{"compound": "Mg₉Fe₃Al₈Si₁₂O₄₈", "space_group": "P1, no. 1", "method": "r²SCAN+U shifted to the HSE06 gap", "threshold energy for direct absorption of 1 per micrometer [eV]": 5.71, "calculated offset of the absorption onset above the band gap [eV]": 1.60, "threshold energy for direct absorption of 10 per micrometer [eV]": 7.45, "absorption coefficient at 589 nm from direct transitions [per μm]": 0.00, "theoretical maximum power conversion efficiency of a 0.5 μm thick solar cell from direct absorption [%]": 0.0}
{"compound": "Pb2Ge(SeO3)4", "space_group": "P21/c", "method": "r²SCAN shifted to the HSE06 gap", "threshold energy for direct absorption of 1 per micrometer [eV]": 4.89, "calculated offset of the absorption onset above the band gap [eV]": 0.20, "threshold energy for direct absorption of 10 per micrometer [eV]": 5.18, "absorption coefficient at 589 nm from direct transitions [per μm]": 0.00, "theoretical maximum power conversion efficiency of a 0.5 μm thick solar cell from direct absorption [%]": 0.0}
{"compound": "potassium tantalum fluoride (K₂TaF₇)", "space_group": "Pnma, no. 62", "method": "r²SCAN shifted to the HSE06 gap", "threshold energy for direct absorption of 1 per micrometer [eV]": 8.09, "calculated offset of the absorption onset above the band gap [eV]": 0.10, "threshold energy for direct absorption of 10 per micrometer [eV]": 8.67, "absorption coefficient at 589 nm from direct transitions [per μm]": 0.00, "theoretical maximum power conversion efficiency of a 0.5 μm thick solar cell from direct absorption [%]": 0.0}
{"compound": "C12H14Br2SiZr", "space_group": "C2/c", "method": "r²SCAN+rVV10 shifted to the HSE06 gap", "threshold energy for direct absorption of 1 per micrometer [eV]": 3.56, "calculated offset of the absorption onset above the band gap [eV]": 0.04, "threshold energy for direct absorption of 10 per micrometer [eV]": 4.08, "absorption coefficient at 589 nm from direct transitions [per μm]": 0.00, "theoretical maximum power conversion efficiency of a 0.5 μm thick solar cell from direct absorption [%]": 1.0}